Calculated properties

DFT-r2SCAN gives Ta10Ge6C [P-31m] a permittivity at 633 nm (ε1) of 2.0 and a permittivity at 633 nm (ε2) of 25.
r2SCAN with HSE06 band edges gives Rb4Mg3H10 [Cmce, no. 64] a p type limit above valence band of 2.02 eV and a n type limit below conduction band of 0.39 eV.
Boltzmann equation in r2SCAN+U predicts that CrP2O7 [P2_1, no. 4] has a share of the lattice thermal conductivity that is tunnelling between modes at 300 K by the Boltzmann equation in r2SCAN+U of 8.34 % and a mean width of the phonons, as a share of their frequency, at 300 K by the Boltzmann equation in r2SCAN+U of 1.61 %.
DFT-r2SCAN gives SrNiRhSb2 [P4/nmm, no. 129] a unscreened plasma energy of free electrons of 4.43 eV, a least unscreened plasma energy over polarisations of 3.17 eV, a lowest plasmon of 14.57 eV, a plasmonic quality −ε1/ε2 at 633 nm of 0.44, a sunlight absorbed by an opaque piece of 43 % and a daylight through a 10 nm film of 49 %.